Task: estimate the AMSET without the carriers' screening of phonons (r²SCAN's bands fitted to HSE06's, with spin-orbit coupling) result for rhombohedral ordered PbSe0.5S0.5 (R-3m) (temperature: 600, bands: hse06, carriers: holes, doping: 19).
Answer: AMSET-calculated hole mobility μh at 600 K 144 cm²/(V s), AMSET hole mobility along the second-best axis at 600 K 149 cm²/(V s), fraction of hole scattering due to polar phonons in the pure crystal at 600 K 98 %, inverse hole lifetime due to polar phonons in the impurity-free crystal at 600 K 94.3 per ps, μh (p = 10¹⁹ cm⁻³, 600 K, AMSET) 125 cm²/(V s) and AMSET electrical conductivity at 600 K for a hole concentration of 10¹⁹ cm⁻³ 202 S/cm

Task: estimate the AMSET without the carriers' screening of phonons (r²SCAN's bands fitted to HSE06's, with spin-orbit coupling) result for wurtzite lanthanum nitride.
Answer: AMSET-calculated hole mobility μh at 600 K 5 cm²/(V s), maximum p-type power factor at 600 K from AMSET 8.0 μW/(cm K²), thermoelectric power from AMSET for 10¹⁹ holes/cm³ at 600 K 468 μV K⁻¹, ZT_max (p-type, T = 600 K, κph assumed) 0.36, AMSET hole mobility along the second-best axis at 600 K 5 cm²/(V s) and inverse hole lifetime due to polar phonons in the impurity-free crystal at 600 K 213.3 per ps

Task: estimate the AMSET without the carriers' screening of phonons (r²SCAN's bands fitted to HSE06's, with spin-orbit coupling) result for Ag2In2Te3S (C2).
Answer: AMSET-calculated hole mobility μh at 600 K 24 cm²/(V s), maximum p-type power factor at 600 K from AMSET 12.2 μW/(cm K²), thermoelectric power from AMSET for 10¹⁹ holes/cm³ at 600 K 371 μV K⁻¹, ZT_max (p-type, T = 600 K, κph assumed) 0.49, AMSET hole mobility along the second-best axis at 600 K 20 cm²/(V s) and inverse hole lifetime due to polar phonons in the impurity-free crystal at 600 K 101.4 per ps